r²SCAN gives Pt7Cu4 (P-1) a conventional cell volume (11 atoms) of 154.8 Å³.
r²SCAN gives orthorhombic Ta$_{2}$P (Pnma) a cell volume V (12 atoms) of 188.7 Å³.
r2SCAN+rVV10 predicts that MnGa4 (Im-3m) has a unit cell volume (10 atoms) of 171.0 Å³.
HSE06 gives RbCd2BO3Br2 (R32) a cell volume (hexagonal axes, 27 atoms) of 751.1 Å³.